{"compound": "Cd4SSeTe2", "space_group": "P3m1", "method": "PBEsol+D3(BJ)", "lowest q = 0 optical phonon frequency ν_opt (minus sign if imaginary) [cm⁻¹]": 16.89}
{"compound": "orthorhombic Ca2RhCuGa", "space_group": "No. 44", "system": "at p = 0.5 GPa", "method": "HSE06", "lowest q = 0 optical phonon frequency ν_opt (minus sign if imaginary) [cm⁻¹]": 104.5}